DFT results

HSE06 run on Ta2MoSi2C5 (space group P3m1, No. 156), P3m1 order with 21% unlike pairs finished: theoretical band gap = 0.00 eV
r2SCAN run on HfV2Mo (space group Immm, No. 71) finished: C44 = 64.4 GPa, C55 = 72.5 GPa, C66 = 44.0 GPa